Calculated properties

## GeSiP2 in P3m1
r2SCAN+rVV10 with independent particles and HSE06's gap, at 589 nm results
birefringence at 589 nm (if below the direct band gap): 0.150
refractive index at 589 nm (for photon energies below the direct gap): 3.46

## K3TaSe4 in I-43m
r2SCAN+rVV10 with independent particles and HSE06's gap, at 589 nm results
birefringence at 589 nm (if below the direct band gap): 0.000
refractive index at 589 nm (for photon energies below the direct gap): 2.32

## Ba3BO3As in P63/mmc
r2SCAN with independent particles and HSE06's gap, at 589 nm results
birefringence at 589 nm (if below the direct band gap): 0.006
refractive index at 589 nm (for photon energies below the direct gap): 2.42

## ScKO2 in R-3m
r2SCAN+rVV10 with independent particles and HSE06's gap, at 589 nm results
birefringence at 589 nm (if below the direct band gap): 0.087
refractive index at 589 nm (for photon energies below the direct gap): 1.88

## Zn2GeMo2O8 in P63cm
r2SCAN with independent particles and HSE06's gap, at 589 nm results
birefringence at 589 nm (if below the direct band gap): 0.481
refractive index at 589 nm (for photon energies below the direct gap): 2.52

## rutile (TiO2)
r2SCAN with independent particles and HSE06's gap, at 589 nm results
birefringence at 589 nm (if below the direct band gap): 0.202
refractive index at 589 nm (for photon energies below the direct gap): 2.57

## rock-salt BaO in Fm-3m
r2SCAN with independent particles and HSE06's gap, at 589 nm results
birefringence at 589 nm (if below the direct band gap): 0.000
refractive index at 589 nm (for photon energies below the direct gap): 1.97

## NaGeNSe in Pca21
r2SCAN+rVV10 with independent particles and HSE06's gap, at 589 nm results
birefringence at 589 nm (if below the direct band gap): 0.296
refractive index at 589 nm (for photon energies below the direct gap): 2.28